Simulation summary

Calculations on C22H30FeO4 (P-1) with r²SCAN+rVV10 yield an average electron effective mass of 19.00 m_e. With r²SCAN+rVV10, we obtain for cubic AlP(111)A grown on trigonal AgScSe2(0001) an ideal work of separation of 1.53 J/m2, a minimum interfacial distance of 2.33 Å and a dipole potential step across the interface of 0.92 eV. Calculations on electron transport in La2Ti2O5Se2 (No. 12) with r²SCAN with spin–orbit coupling (remark: The undoped crystal's own electrons and holes change the coefficient by 10 μV/K or more up to 10¹⁹ per cm³ at 900 K, and the second set's often at heavier doping and lower temperature too. Those values hang on the gap, and on giving electrons and holes the same relaxation time. r2SCAN usually makes a gap too narrow. HSE06 gives these bands a gap of 1.50 eV) yield a max. power factor/τ (T = 300 K) of 5.2 ×10¹⁰ W/(m K² s) and a max. power factor/τ (T = 900 K) of 24 ×10¹⁰ W/(m K² s). With r2SCAN, we obtain for YMnIrGe2 (No. 119) a d ln M/d ln V of 0.66 and a B of 131 GPa. With HSE06, we obtain for a complex of substitutional Te on the Sb site and substitutional Zn on the Ga site in gallium antimonide (GaSb) a pairing energy (positive means attraction) for p-type limit, EF = Ev of 0.43 eV, a pairing energy (positive means attraction) for EF = Ev + Eg/2 of 0.43 eV, a pairing energy (positive means attraction) for n-type limit, EF = Ec of 0.43 eV and a pairing energy (positive means attraction) for neutral defects of 1.18 eV. With r²SCAN+rVV10, we obtain for amorphous IWO (In:W = 92:8) (remark: a learned potential made the glass; this method failed its lab check; its conductivities tend to be low) a 600 K thermal conductivity by the Allen-Feldman (AF) method of 0.880 W/(m K). With r²SCAN+rVV10 with HSE06 band edges, we obtain for interstitial Mo in ordered W0.5Mo0.5S2 (No. 38) a spectral width of the emission at T = 300 K (h⁺ capture, initial q = 0) of 0.21 eV. With rev-vdW-DF2, we obtain for MgSbTe2I (No. 150) a magnetization M of 0.00 μB/atom. With r2SCAN, we obtain for Ni2Si (Cmcm) an interband part of Im ε(ω) at a photon energy of 0.5 eV of 70, an interband part of Im ε(ω) at a photon energy of 0.75 eV of 57, an interband part of Im ε(ω) at a photon energy of 1 eV of 35, an interband part of Im ε(ω) at a photon energy of 1.25 eV of 32, an interband part of Im ε(ω) at a photon energy of 1.5 eV of 25 and an interband part of Im ε(ω) at a photon energy of 2 eV of 17. Calculations on CoNiPd4Si3 (No. 38) with PBEsol yield a shear modulus G of 42 GPa and a tensile modulus of 117 GPa. Calculations on Rb2Mg5P4 (No. 63) with r2SCAN yield an E_hull of 0.0 meV per atom, a cohesive energy (E_coh) of 2.95 eV per atom and a density of 2.68 g/cm^3. With r2SCAN, we obtain for Cu4Zn3Ga (P4/mmm) an interband part of Im ε(ω) at a photon energy of 0.5 eV of 37, an interband part of Im ε(ω) at a photon energy of 0.75 eV of 8.7, an interband part of Im ε(ω) at a photon energy of 1 eV of 2.9, an interband part of Im ε(ω) at a photon energy of 1.25 eV of 1.5, an interband part of Im ε(ω) at a photon energy of 1.5 eV of 1.0 and an interband part of Im ε(ω) at a photon energy of 2 eV of 8.1.